DFT results

At the r2SCAN+rVV10 level, TaK2Cl6 (space group I4/mmm, no. 139) shows an energy offset ΔE to the next same-spin valence band of 2.91 eV.

According to r2SCAN+SOC, IrNbSi (space group F-43m, no. 216) has an enthalpy of formation of -0.8 eV atom⁻¹.

According to r2SCAN+rVV10, MoCdTeO6 (space group P-421m, no. 113) has a hole eff. mass (ab plane) of 9.0 m0 and a hole mass parallel to the c-axis of 1.8 m0.

At the r2SCAN meta-GGA level, FeHfP (space group P-62m, no. 189) shows a Bader partial charge averaged over Hf sites of 1.61 e, a Bader partial charge averaged over Fe sites of -0.02 e and a Bader partial charge averaged over P sites of -1.58 e.

According to r2SCAN meta-GGA, Cd2Zn2S3Se (space group Cmm2) has a lattice parameter a of 7.979 Å, a unit-cell parameter b of 8.033 Å, a c lattice constant of 5.769 Å, a volumetric mass density of 4.767 g/cm3, a nearest-neighbor distance averaged over all atoms of 2.415 Å and a minimum first-shell distance around Zn of 2.355 Å.

At the HISS level, BiK2LiBr6 (space group R3, no. 146) shows a C13 of 9.38 GPa, a C33 of 15.97 GPa, a C44 of 3.92 GPa, a polycrystalline Poisson's ratio ν (Hill average) of 0.375, an aggregate compressional wave velocity V_P of 2.275 km/s and a shear sound speed (polycrystalline) of 1.018 km/s.

At the r2SCAN+rVV10 level, Amm2 BaTiO3(100) on Fd-3m ZnGa2O4(100) shows a shortest distance across the interface of 1.82 Å and an interfacial dipole of 0.12 eV.

According to r2SCAN+SOC, mobile holes (h⁺) in TaCuRb2S4 (space group Fddd, no. 70) has a Seebeck coefficient at 900 K and a carrier concentration of 1e+18 cm⁻³ of 813 μV/K, a Seebeck coefficient at 900 K and a carrier concentration of 1e+19 cm⁻³ of 615 μV/K, a Seebeck coefficient at 900 K and a carrier concentration of 1e+20 cm⁻³ of 416 μV/K and a Seebeck coefficient at 900 K and a carrier concentration of 1e+21 cm⁻³ of 217 μV/K.

According to revTPSS, Ag2SnSSe2 (space group Cmc21) (+2.25% shear strain between [010] and [100]) (remark: doubtful: the gap is so narrow that the bands may be crossed or inverted) has a calculated electronic band gap of 0.1 eV.

At the r2SCAN meta-GGA level, Mg3Ga (space group P63/mmc) shows a position of the reflectivity dip of 650 nm and a reflectivity at the dip of 76 %.

At the r2SCAN meta-GGA level, SnGaMg6 (space group P4/mmm, no. 123) shows a stiffness coefficient c11 of 86.6 GPa, a stiffness coefficient c12 of 27.5 GPa, a stiffness coefficient c13 of 26.8 GPa, a stiffness coefficient c33 of 86.5 GPa, a stiffness coefficient c44 of 25.5 GPa and a stiffness coefficient c66 of 27.1 GPa.

According to r2SCAN+SOC, conduction electrons in Hg2MgTe3 (space group Cc, no. 9) (remark: The undoped crystal's own electrons and holes change the coefficient by 10 μV/K or more up to 10¹⁸ per cm³ at 900 K, and the second set's often at heavier doping and lower temperature too. Those values hang on the gap, and on giving electrons and holes the same relaxation time. r2SCAN usually makes a gap too narrow. HSE06 gives these bands a gap of 0.77 eV) has a maximum power factor divided by relaxation time at 300 K of 0.91 ×10¹⁰ W/(m K² s), a maximum power factor divided by relaxation time at 600 K of 2.5 ×10¹⁰ W/(m K² s) and a maximum power factor divided by relaxation time at 900 K of 4.8 ×10¹⁰ W/(m K² s).

At the r2SCAN+rVV10 level, C13H10F2N2O3 (space group P-1) shows an energy above the hull (EAH) of 257 meV atom⁻¹, an atomization energy per atom of 5.16 eV atom⁻¹ and a volumetric mass density of 1.59 g/cm3.

At the r2SCAN meta-GGA level, PdMgRbF6 (space group Imma, no. 74) shows a hole effective mass along b of 1.6 m0.

According to HSE06+SOC, SrAl2Si2 (space group P-3m1) has an undoped conductivity σ divided by scattering time τ at 300 K of 8.5 ×10¹⁸ per Ω m s, an undoped conductivity σ divided by scattering time τ at 600 K of 14 ×10¹⁸ per Ω m s and an undoped conductivity σ divided by scattering time τ at 900 K of 20 ×10¹⁸ per Ω m s.

According to DFT (PBEsol), SrBaF4 (space group P4/mmm, no. 123) (1/1 superlattice) has a static dielectric constant ε_0 of 8.

According to r2SCAN+rVV10, the ZrSiS–monolayer HfS2 interface has an unrelaxed separation energy per unit area of 0.260 J/m^2, an out-of-plane spacing between the 2D layer and the electrode of 3.29 Å, a WF of the contact of 4.823 eV and a VL shift on addition of the two-dimensional layer of 0.336 eV.

At the r2SCAN meta-GGA level, Al on Si's site next to N on O's site in α-quartz SiO2 (space group P3221) (remark: the host may rearrange around Al_Si–N_O(+2)) shows a (+2/+1) defect level above the top of the valence band of -0.28 eV.

At the r2SCAN+SOC level, conduction electrons in B2 AuCs shows a Seebeck coefficient at 900 K and a carrier concentration of 1e+18 cm⁻³ of -585 μV/K, a Seebeck coefficient at 900 K and a carrier concentration of 1e+19 cm⁻³ of -388 μV/K, a Seebeck coefficient at 900 K and a carrier concentration of 1e+20 cm⁻³ of -202 μV/K and a Seebeck coefficient at 900 K and a carrier concentration of 1e+21 cm⁻³ of -75 μV/K.

According to r2SCAN+U, AlFeY2O6 (space group P21/c, no. 14) (at a temperature of 600 K) has an a-axis lattice thermal conductivity of 3.9 W/(m K), a b-axis lattice thermal conductivity of 3.5 W/(m K) and a c-axis lattice thermal conductivity of 4.0 W/(m K).

According to r2SCAN meta-GGA, Cu5Pd4B (space group C2/m, no. 12) has an atomic volume of 13 Å^3/atom.

At the r2SCAN+rVV10 level, amorphous (In2O3)0.439(ZnO)0.432(SnO2)0.129 (remark: a learned potential made the glass) shows a Cahill-Pohl minimum thermal conductivity at 300 K of 0.89 W/(m K), a high-temperature k_min from the Cahill model of 0.99 W/(m K), a longitudinal elastic wave speed of 4.94 km/s and a transverse sound velocity of 2.44 km/s.

At the r2SCAN meta-GGA level, Ti4Ag (space group I4/mmm, no. 139) (+1.5% [100]/[001] shear strain) shows a nearest-neighbor distance averaged over all atoms of 2.839 Å, a minimum first-shell distance around Ti of 2.824 Å and a largest Ti–ligand distance in the first coordination shell of 2.966 Å.

According to HSE12s, Al2Ga3As4Sb (0 1 0) (space group Cm, no. 8) (film thickness 6.1 Å) has a calculated electronic band gap of 0.8 eV.

At the r2SCAN meta-GGA level, Ir-193 Mossbauer data on PdIr8 (space group I4/mmm, no. 139) shows an average isomer shift relative to Ir metal of 0.05 mm/s.

According to r2SCAN meta-GGA, Pd6SiB (space group Pmc21, no. 26) has a net magnetization of 0.0 μB/atom.

At the r2SCAN meta-GGA level, MgBaSbF7 (space group P21/c, no. 14) shows an energy above the hull (EAH) of 70 meV atom⁻¹, an atomization energy per atom of 4.62 eV atom⁻¹, a volumetric mass density of 4.55 g/cm3 and a formation energy with SOC of -3.368 eV atom⁻¹.

According to r2SCAN meta-GGA, Ir12Y2Si7 (space group P-3, no. 147) has a ρλ product along the least favorable axis of 53.5 ×10⁻¹⁶ Ω m².

At the DFT (PBEsol) level, SnAuSb (space group P213, no. 198) shows a near-Fermi-level density of states (DOS, window half-width ≈ 0.4 eV) of 0.411 states/eV per atom.

At the r2SCAN meta-GGA level, Y5Pd4Zn (space group P4/mmm) shows a plasma frequency of 4.77 eV, a root-mean-square Fermi velocity of 5.58 ×10⁵ m/s, a bulk resistivity × electron mean free path of 12.6 ×10⁻¹⁶ Ω m², a lowest free-carrier plasma energy of 4.48 eV, a max. plasma freq. of 4.90 eV and a ρ × λ (best axis) of 11.8 ×10⁻¹⁶ Ω m².

At the r2SCAN+U level, PdNiSr2O5 (space group Cmc21, no. 36) shows a bulk/shear modulus ratio of 1.89, a compressional wave velocity of 4.99 km/s, a transverse acoustic velocity of 2.78 km/s, a Debye-averaged speed of sound of 3.09 km/s, a Debye temperature of 388 K and an amorphous limit of the lattice thermal conductivity of 1.0 W/(m K).

According to r2SCAN meta-GGA, Ti2(PO4)3 (space group R-3c) (remark: metallic, and in good metals electrons carry most of the heat) has a bulk/shear modulus ratio of 2.19, a compressional wave velocity of 7.58 km/s, a transverse acoustic velocity of 4.04 km/s, a Debye-averaged speed of sound of 4.51 km/s, a Debye temperature of 561 K and an amorphous limit of the lattice thermal conductivity of 1.5 W/(m K).